DFT results

| Crystal | Symmetry | Case | Method | Surface energy γ [J m-2] |
|---|---|---|---|---|
| PtICl | P-1 | (010) surface | r2SCAN+rVV10 | 0.15 |
| As$_{3}$Cs$_{2}$P$_{4}$Tl(110) slab | Cmc2$_{1}$, No. 36 | - | r2SCAN+rVV10 | 0.17 |